DFT results

PET-OMat-S (machine-learned potential) gives RuNbN (space group P4/nmm) a conventional cell volume of 76.77 Å³ and a number of formula units Z of 2. DFT-HSE06 predicts that Ba16TiOsW6O40 (space group P1) has a cell volume of 988.8 Å³ and a number of atoms in the cell of 64. DFT-r2SCAN predicts that Sr2ZnReO6 (space group P2_1/c) has a unit cell volume (Z = 2) of 248.4 Å³ and a volume per atom of 12.42 Å³. DFT-PBEsol gives CaBiSbB2O7 (space group R3) a volume of the unit cell (hexagonal axes) of 450.0 Å³ and a number of atoms in the cell of 36. DFT-r2SCAN predicts that YBeSi (space group I4_1md) has a volume of the conventional unit cell of 210.1 Å³ and a number of atoms in the cell of 12. DFT-r2SCAN predicts that TbSiBO5 (space group P3_1) has a cell volume V (24 atoms) of 252.2 Å³ and a volume per atom of 10.51 Å³. DFT-r2SCAN gives KAsSe2 (space group Cc) a volume of the conventional unit cell (Z = 8) of 1022 Å³. DFT-PBEsol gives ZrIrSi (space group Pnma) a volume of the conventional unit cell (12 atoms) of 189.4 Å³ and a volume per atom of 15.78 Å³. r2SCAN+rVV10 predicts that Ti2SnO5 (space group P2_1/c) has a unit-cell volume (Z = 4) of 395.5 Å³. DFT-r2SCAN gives Fe7InN2 (space group Fm-3m) a unit cell volume of 456.0 Å³ and a number of atoms in the cell of 40. DFT-PBEsol gives MgCdSSe (space group Pmn2_1) a volume of the unit cell of 201.9 Å³ and a number of formula units Z of 2. DFT-r2SCAN gives copper sesquioxide (space group Fdd2) a unit cell volume of 392.0 Å³ and a number of atoms in the cell of 40. r2SCAN+rVV10 gives Sc2SnF8 (space group Cmcm) a volume of the conventional unit cell of 601.0 Å³ and a number of formula units Z of 4. PET-MAD-S 1.6 (machine-learned potential) predicts that Sr3Cd4La (space group P4/mmm) has a cell volume (Z = 1) of 255.4 Å³. r2SCAN+rVV10 gives HoAu2 (space group I4/mmm) a unit cell volume of 120.5 Å³ and a number of atoms in the cell of 6. DFT-r2SCAN predicts that ordered Cd0.5Hg0.5S0.5Se0.5 (space group P3m1) has a unit cell volume (8 atoms) of 220.1 Å³. DFT-r2SCAN gives Al2Si (space group Fm-3m) a cell volume (12 atoms) of 218.9 Å³. DFT-r2SCAN predicts that selenium(VI) oxide (space group P6_322) has a unit cell volume of 73.38 Å³, a number of atoms in the cell of 8 and a volume per atom of 9.172 Å³. r2SCAN+rVV10 predicts that Al4NiZn3 (space group P4/mmm) has a cell volume V (Z = 1) of 114.8 Å³ and a volume per atom of 14.35 Å³. PET-OMat-S (machine-learned potential) predicts that spinel titanium disulphide has a volume of the unit cell of 948.6 Å³ and a number of formula units Z of 16. rVV10 predicts that Cu3Al2InSe6 (space group C2) has a cell volume (Z = 2) of 544.4 Å³. HISS predicts that Mn4Pd3Pt (space group P4/mmm) (remark: not the ground state) has a volume of the unit cell (Z = 1) of 125.1 Å³. DFT-r2SCAN predicts that RaMgBiH (space group P3m1) has a cell volume of 114.3 Å³ and a number of formula units Z of 1. DFT-r2SCAN predicts that Ti2RuO6 (space group P42/mnm) has a unit cell volume of 189.5 Å³ and a number of atoms in the cell of 18.